Calculated properties

r²SCAN gives GaAlIn4Zr6 [I4/mmm, no. 139] a unit cell volume (Z = 2) of 502.5 Å³ and a volume per atom of 20.94 Å³.
GGA-PBE gives TiMg2B6 [C2/m, no. 12] a cell volume V (18 atoms) of 165.8 Å³ and a volume per atom of 9.209 Å³.